DFT results

When rock-salt NbC (space group Fm-3m) is calculated with r²SCAN, the ħω_max is 81 meV.
We ran r²SCAN on Rh2ZnIn (space group P4/mmm) and found that its ħω_max is 30 meV.
We ran PBEsol with spin–orbit coupling on Sc2HfAl9 (space group P4/mmm) and found that its ħω_max is 43 meV.
We ran r²SCAN on Dy5Ni2Sb (space group I4/mcm) and found that its ħω_max is 20 meV.
We ran r²SCAN on Ca2Cu (space group Pnma) and found that its ħω_max is 24 meV.
We ran r²SCAN on Zr4AlC2S (space group P-6m2) and found that its ħω_max is 72 meV.
We ran r²SCAN on B2 TiOs (space group Pm-3m) and found that its ħω_max is 51 meV.
We ran r²SCAN on hexagonal Pd2Ge (space group P-62m) and found that its ħω_max is 33 meV.
We ran PBEsol with spin–orbit coupling on Zr2CSb (space group P6_3/mmc) and found that its ħω_max is 68 meV.
When Nb3N2 (space group R-3c) is calculated with r²SCAN, the ħω_max is 73 meV.
When Ta3W (space group P4/mmm) is calculated with r²SCAN, the ħω_max is 23 meV.
We ran r²SCAN on Ni3In2Sn (space group P6/mmm) and found that its ħω_max is 33 meV.